Sc3AlO in P63/mmc, no. 194 by r²SCAN+rVV10 -> cell volume (Z = 2) 169.6 Å³
RuPdSb6 in C2/m, no. 12 by r²SCAN+rVV10 -> volume of the conventional unit cell 812.2 Å³, number of atoms in the cell 32
CaCu5-type SrCu5 in P6/mmm by r2SCAN -> cell volume (Z = 1) 93.90 Å³
Sr3Ag2Bi3 in Cmcm, no. 63 by r²SCAN+rVV10 -> unit cell volume 986.9 Å³, number of atoms in the cell 32, volume per atom 30.84 Å³
ordered Ga0.5Al0.5Sb in P3m1, no. 156 by PBE+D3(BJ) -> volume of the unit cell 117.1 Å³, number of atoms in the cell 4, volume per atom 29.27 Å³
Y3IrCuNiAl3 in P-62m by r2SCAN -> cell volume 341.0 Å³, number of formula units Z 2
L11 PtCu by PBE -> unit cell volume (hexagonal axes) 84.05 Å³, number of atoms in the cell 6
LiNaZnS2 in C2/c, no. 15 by HSE06 -> cell volume V 440.4 Å³, number of formula units Z 4, volume per atom 22.02 Å³